## Ca2CuScO3Se (P4/nmm)
HSE06 results
electronic permittivity: 4.84
refractive index: 2.20
birefringence: 0.096
reflectance below the gap: 0.141
electronic polarisability: 16.1 Å³ per formula unit

## AgLaSrSi3 (Fmmm, orthorhombic)
r2SCAN results
states at the Fermi level per eV per atom of its element (Sr 4d): 0.41
states at the Fermi level per eV per atom of its element (La 5d): 1.29
states at the Fermi level per eV per atom of its element (La 4f): 0.071
states at the Fermi level per eV per atom of its element (Ag 4d): 0.070
states at the Fermi level per eV per atom of its element (Si 3p): 0.22

## In2MnF8 (C2/m, monoclinic), 300 K
r2SCAN+U results
cubic forces at classical thermal displacements percent of harmonic: 20
four phonon percent of heat carrying phonons scattering: 20
tunnelling percent of conductivity: 20

## Ni2Al2O5 (Pmma)
r2SCAN+U results
volume: 9.4 Å³/atom

## beryllium/germanium(100) interface
r2SCAN with HSE06 band edges results
electron barrier: 0.68 eV
hole barrier: -0.03 eV

## Bi2Ga4O9 (Pbam), electrons
r2SCAN + spin-orbit coupling results
Seebeck coefficient at 900 K (doping 1e+18 per cm³): -628 μV/K
Seebeck coefficient at 900 K (doping 1e+19 per cm³): -430 μV/K
Seebeck coefficient at 900 K (doping 1e+20 per cm³): -241 μV/K
Seebeck coefficient at 900 K (doping 1e+21 per cm³): -90 μV/K

## SnZn2GeN4 (Pmn2_1, orthorhombic), hole transport
HSE06 + spin-orbit coupling results
Seebeck coefficient at 300 K (doping 1e+18 per cm³): 516 μV/K
Seebeck coefficient at 300 K (doping 1e+19 per cm³): 321 μV/K
Seebeck coefficient at 300 K (doping 1e+20 per cm³): 145 μV/K
Seebeck coefficient at 300 K (doping 1e+21 per cm³): 65 μV/K

## Cu2MgSiTeSe3 (Cm)
r2SCAN results
powder d: 30.2 pm/V
largest d with pump and harmonic polarised alike: 62.2 pm/V
Miller ratio: 0.098 pm/V

## alpha-SrCN2, n-type conduction
r2SCAN + spin-orbit coupling results
highest power factor over relaxation time (300 K): 3.5 ×10¹⁰ W/(m K² s)
highest power factor over relaxation time (600 K): 9.7 ×10¹⁰ W/(m K² s)
highest power factor over relaxation time (900 K): 17 ×10¹⁰ W/(m K² s)

## Ga2CuIr2CoTi2 (P-4m2, tetragonal)
r2SCAN results
sizes of spin moments (with spin-orbit coupling, Co): 1.58 μB

## CdHgBe2Te4 (P3m1)
HSE06 results
remark: without LO-TO splitting
highest zone-center phonon: 487 cm-1

## AuScHg (P-62m, hexagonal)
MACE-MPA-0 (machine-learned potential) results
bulk modulus: 77 GPa

## Sn2Ga2Zn (P4/mbm, tetragonal)
r2SCAN results
permittivity at 633 nm (ε1): -35
permittivity at 633 nm (ε2): 16

## glassy Sb51Te49 (at.%)
r2SCAN+rVV10 results
remark: a learned potential made the glass
density: 5.916 g/cm³
Young's modulus: 24.228 GPa
mean coordination: 2.753
mean bond length: 2.905 Å
formation energy: 0.026 eV/atom

## Au2MgY (Fm-3m, cubic)
r2SCAN results
colour CIELAB (L*): 82
colour CIELAB (a*): 7
colour CIELAB (b*): 20
colour CIELAB (C*): 21

## BiSb3Te6 (Imm2), (100) surface, 6.5 Å film
PBEsol results
work function: 4.47 eV

## SnZnAu4La2 (P-3m1, trigonal)
r2SCAN results
interband ε2 (3 eV): 10
interband ε2 (5 eV): 6.8

## Al2HgO4 (I-4, tetragonal)
HSE06 results
calculated least direct gap: 3.68 eV
calculated band gap with spin-orbit coupling: 2.98 eV
calculated least direct gap with spin-orbit coupling: 3.63 eV

## olivine-type Mg2GeSe4
r2SCAN results
formation energy: -0.99 eV/atom

## TiScSbO6 (P-31c, trigonal), Si replacing Sb, at the allowed chemical potentials that minimize its formation energy
r2SCAN with HSE06 band edges results
formation energy with Fermi level at valence band top (charge 0): 2.36 eV
formation energy with Fermi level at valence band top (charge -1): 3.54 eV

## AlNb4Ti (P2_1/m, monoclinic)
r2SCAN results
mean Bader charge (Ti): 1.02 e
mean Bader charge (Nb): -0.20 e
mean Bader charge (Al): -0.22 e

## vertical PtTeSe/ZrSSe heterostructure of monolayers
r2SCAN+rVV10 with HSE06 band edges results
remark: this method failed a lab check: barrier for holes
hole barrier from the lower sheet into the upper: -0.619 eV

## Y3RhGa3Si2 (P-62m)
PBEsol+DMFT results
largest lasting moment of a d shell in the paramagnet: 0.028 μB
largest instantaneous moment of a d shell: 1.194 μB
mass enhancement of the quasiparticles: 1.012

## Rh2Ni2Hf3As4 (Pm, monoclinic)
r2SCAN results
elastic constant (C46): 3.8 GPa